Calculated properties

DFT-r2SCAN predicts that Ba6Tm2S9 (space group P-31c) has a ρ_calc of 4.90 g/cm³ and an energy above the convex hull of competing phases of 98 meV per atom.
DFT-PBE predicts that KLuO2 (space group P63/mmc) has a ρ_calc of 6.52 g/cm³, an energy above the convex hull of competing phases of -144 meV per atom and an E_coh per atom of 5.55 eV per atom.
DFT-r2SCAN gives Ca6MgCu2 (space group Immm) a ρ_calc of 2.32 g/cm³, an energy above the convex hull of competing phases of 26 meV per atom, an E_coh per atom of 2.50 eV per atom and a density of states at the Fermi level of 0.91 per eV per atom.
DFT-r2SCAN predicts that CaCO3 (space group R32) has a ρ_calc of 2.67 g/cm³, an energy above the convex hull of competing phases of 23 meV per atom and an E_coh per atom of 6.05 eV per atom. Measurements on CaCO3 (R-3c) find a cohesive energy of 2850 kJ/mol (standard enthalpy of atomisation). Measurements on CaCO3 (calcite, R-3c) find a density of 2.72 g/cm³ (from specific gravity).
DFT-PBEsol predicts that defect chalcopyrite ZnGa2S4 (space group I-4) has a ρ_calc of 3.880 g/cm³, a mean nearest-neighbour (NN) spacing of 2.290 Å, a unit-cell parameter a of 5.255 Å, a lattice parameter c of 10.32 Å and an average Zn-site bond length (4 nearest neighbors) of 2.327 Å. In experiments on it, the density is 3.8 g/cm³ (defect chalcopyrite, structure assignment uncertain) and a = 5.274, c = 10.44 Å (defect chalcopyrite, 298 K, structure assignment uncertain).
r2SCAN+U gives NaMnIO6 (space group P312) a ρ_calc of 4.46 g/cm³ and an energy above the convex hull of competing phases of -39 meV per atom.
DFT-r2SCAN predicts that NaGe2N3 (space group Cc) has a ρ_calc of 4.82 g/cm³, an energy above the convex hull of competing phases of 122 meV per atom and an E_coh per atom of 4.09 eV per atom.
DFT-r2SCAN predicts that EuMg2N2 (space group P-3m1) has a ρ_calc of 5.47 g/cm³, an energy above the convex hull of competing phases of 47 meV per atom, an E_coh per atom of 3.95 eV per atom and a density of states at the Fermi level of 0.29 per eV per atom.